Computed values

HSEsol run on Co2PdPtNi5 (P-1), P-1 chemical order, 0% hetero-pairs (remark: doubtful: the cells may be in different spin or electronic states, so their differences needn't come from the stated change) finished: DOS within ~0.4 eV of E_F = 0.316 states/eV per atom, spin polarization near E_F = -37.97 %, highest spin magnetic moment among all atomic sites = 2.277 μB
HISS run on Fe6BSiGe (P-6) finished: DOS within ~0.4 eV of E_F = 0.202 states/eV per atom, spin polarization near E_F = 6.78 %, highest spin magnetic moment among all atomic sites = 2.833 μB, mixing energy relative to Fe6BGe2 and Fe6BSi2 in the P-62m structure = 1.204 meV atom⁻¹
DFT (r2SCAN) run on La2Ru4AlIn3B2 (I4mm) finished: DOS within ~0.4 eV of E_F = 0.386 states/eV per atom, mixing energy relative to LaRu2Al2B and LaRu2In2B in the P4/mmm structure = -2.490 meV atom⁻¹
DFT-PBEsol run on Hf2NiAl3 (R-3m), Zr on the Hf site, 1-in-8 replacement finished: DOS within ~0.4 eV of E_F = 0.817 states/eV per atom
DFT (r2SCAN) run on TiCuAgF8 (P3m1), at a pressure of 12 GPa (remark: doubtful) finished: DOS within ~0.4 eV of E_F = 0.106 states/eV per atom, highest spin magnetic moment among all atomic sites = 0.825 μB
hybrid DFT (HSE06) run on CeMnSi (P4/nmm), Ga substituting for Si, 1 in 8 finished: DOS within ~0.4 eV of E_F = 0.758 states/eV per atom
hybrid DFT (HSE06) run on W4ReMo3Sn4 (Amm2) finished: DOS within ~0.4 eV of E_F = 0.312 states/eV per atom
DFT-PBEsol run on V6Ni3Pt (Amm2) finished: DOS within ~0.4 eV of E_F = 0.954 states/eV per atom
DFT-PBEsol run on Ni6Au3Zn2Cu (C2/m) finished: DOS within ~0.4 eV of E_F = 1.098 states/eV per atom, spin polarization near E_F = -29.47 %, isotropic shear modulus μ (Hill approximation) = 63.70 GPa, E_VRH = 171.9 GPa, Γ-point frequency of the computational cell's topmost phonon branch = 249.5 1/cm, highest spin magnetic moment among all atomic sites = 0.336 μB
r2SCAN-L run on ZrFeNi2Pd2 (Imm2) finished: DOS within ~0.4 eV of E_F = 0.889 states/eV per atom, spin polarization near E_F = -47.99 %, highest spin magnetic moment among all atomic sites = 2.929 μB
hybrid DFT (HSE06) run on Ba3Ti2Se6 (I4/mmm), constrained to the Ba3Ti2S6 lattice finished: DOS within ~0.4 eV of E_F = 0.479 states/eV per atom
BEEF-vdW run on HfMoCN (P31m), In on the Mo site (3-fold site), 1-in-9 replacement finished: DOS within ~0.4 eV of E_F = 0.333 states/eV per atom